First-principles data

With r2SCAN, we obtain for Au2Ni3Sr (P6/mmm) a minimum Ni–Au interatomic distance of 2.60 Å and a minimum Sr–Au interatomic distance of 3.06 Å.